{"compound": "NaZrRhSn", "space_group": "No. 216", "method": "PBEsol", "Γ-point frequency of the computational cell's topmost phonon branch [cm-1]": 294.3}
{"compound": "MgTiAg4", "space_group": "Cmmm", "method": "PBEsol", "B_0 [GPa]": 111}